DFT results

[PET-OMat-S (machine-learned potential)] orthorhombic GeS₂ (Ibam) (remark: doubtful: it relaxed to a cell whose proportions differ from the given one's by over 8%): volume of the conventional unit cell = 415.6 Å³, number of atoms in the cell = 12, volume per atom = 34.63 Å³
[GGA-PBEsol] trigonal WSiC₂ (P3m1): volume of the conventional unit cell = 138.0 Å³, number of atoms in the cell = 12
[PBE+D3(BJ)] α-BeCl₂: volume of the conventional unit cell (12 atoms) = 264.1 Å³
[SevenNet-0 (machine-learned potential)] Ta2IrCu (I4/mmm): volume of the conventional unit cell (8 atoms) = 125.0 Å³, volume per atom = 15.63 Å³
[r2SCAN0] tetragonal BaO₂: volume of the conventional unit cell = 98.10 Å³, number of atoms in the cell = 6
[GFN1-xTB (tight binding)] monoclinic ordered GaP₀.₈₇₅As₀.₁₂₅ (Cm): volume of the conventional unit cell (32 atoms) = 760.9 Å³
[r2SCAN+rVV10] monoclinic LiBeCl₃ (C2/m): volume of the conventional unit cell = 381.4 Å³, number of formula units Z = 4
[r2SCAN+rVV10] trigonal K₂Al₂As₂O₇ (P3̄m1): volume of the conventional unit cell (13 atoms) = 207.7 Å³
[r²SCAN] monoclinic YInAl₂N₄ (Cm): volume of the conventional unit cell (16 atoms) = 180.6 Å³, volume per atom = 11.29 Å³
[r²SCAN] CoMnFeCrN4 (P3m1): volume of the conventional unit cell (8 atoms) = 74.32 Å³, volume per atom = 9.290 Å³
[r²SCAN] orthorhombic ZnTe₂O₅ (Pbcn): volume of the conventional unit cell (Z = 4) = 468.8 Å³
[r2SCAN+U] CrRhTaO6 (P42nm): volume of the conventional unit cell (18 atoms) = 192.2 Å³
[PET-OMat-S (machine-learned potential)] rhombohedral CoAu₂CdZn₄ (R3̄m): volume of the conventional unit cell (hexagonal axes) = 376.6 Å³, number of atoms in the cell = 24, volume per atom = 15.69 Å³
[GGA-PBE] anatase HfO₂: volume of the conventional unit cell (12 atoms) = 172.4 Å³
[PBE+D3(BJ)] tetragonal Bi₂O₂BrI (P4mm): volume of the conventional unit cell (6 atoms) = 136.1 Å³
[r2SCAN+SOC] Ti6GeSi (P-6m2): volume of the conventional unit cell = 125.4 Å³, number of formula units Z = 1
[r2SCAN+rVV10] rhombohedral Ca₃Sc₈In₃Se₈S₈ (R3̄m): volume of the conventional unit cell (hexagonal axes, 90 atoms) = 2109 Å³
[r²SCAN] LiH (P63/mmc): volume of the conventional unit cell (4 atoms) = 37.32 Å³
[MACE-MPA-0 (machine-learned potential)] tetragonal Zn₂SiO₄ (I4̄2m): volume of the conventional unit cell = 180.4 Å³, number of atoms in the cell = 14, volume per atom = 12.89 Å³
[GGA-PBEsol] hexagonal SrIrZn (P6̄m2): volume of the conventional unit cell = 66.61 Å³, number of atoms in the cell = 3
[GGA-PBEsol] rhombohedral NbW₂C₂ (R3̄m): volume of the conventional unit cell (hexagonal axes, 15 atoms) = 176.8 Å³
[rev-vdW-DF2] Sb (Pm-3m): volume of the conventional unit cell (1 atom) = 31.10 Å³
[GGA-PBE] monoclinic PdNiSi₂ (P2₁/m): volume of the conventional unit cell = 109.5 Å³, number of atoms in the cell = 8, volume per atom = 13.69 Å³
[GGA-PBEsol] monoclinic Co₆NiAgCu₄ (Cm): volume of the conventional unit cell (Z = 2) = 271.4 Å³